Computed values

According to vdW-DF-cx, ordered W₀.₇₅Mo₀.₂₅Se₂ (space group P6̄m2, hexagonal) has a net magnetic moment of 0.0 μB/atom.

According to r2SCAN, MnPtNi6 (space group P4/mmm) (1 + 1 superlattice) has a net magnetic moment of 1.1 μB/atom.

According to r²SCAN+rVV10, Li₃Ag₂ (space group Cmcm, orthorhombic) has a net magnetic moment of 0.0 μB/atom.

At the r2SCAN level, Gd₂MgPtO₆ (space group P2₁/c, monoclinic) shows a net magnetic moment of 0.0 μB/atom.